trigonal NaYS2 [P-3m1, no. 164] by PBEsol => E_form -1.85 eV/atom
monoclinic MgZn3S4 [Pm, no. 6] by r2SCAN => phonon contribution to the Helmholtz free energy (T = 50 K) 41 meV per atom, phonon contribution to the Helmholtz free energy (T = 100 K) 38 meV per atom, phonon contribution to the Helmholtz free energy (T = 200 K) 23 meV per atom, phonon contribution to the Helmholtz free energy (T = 298 K) -2 meV per atom, phonon contribution to the Helmholtz free energy (T = 600 K) -119 meV per atom, phonon contribution to the Helmholtz free energy (T = 1000 K) -333 meV per atom
triclinic C9H8BrNS [P-1, no. 2] by r2SCAN+D3(BJ) => calculated bandgap energy 2.09 eV
orthorhombic Sr4ON2 [Cmc2_1, no. 36] by r2SCAN => magnetic moment 0.00 μB per atom
A15 V3Ir [Pm-3n], (110) surface, ending in half a plane of V over V and Ir by r2SCAN => work function φ 4.12 eV
BaLaFeO4 [I4mm], (100) surface, 3.8 Å film by PBEsol => calculated bandgap energy 0.73 eV
tetragonal La2CoAgC [P4/mmm, no. 123] by r2SCAN => mean Bader charge on lanthanum atoms 1.45 e, mean Bader charge on cobalt atoms -0.20 e, mean Bader charge on silver atoms -1.15 e, mean Bader charge on carbon atoms -1.55 e
Tm2Ti2O7 [Fd-3m] by r2SCAN => rms atomic displacement of thulium per Cartesian direction at 298 K 0.119 angstrom, rms atomic displacement of titanium per Cartesian direction at 298 K 0.096 angstrom, rms atomic displacement of oxygen per Cartesian direction at 298 K 0.078 angstrom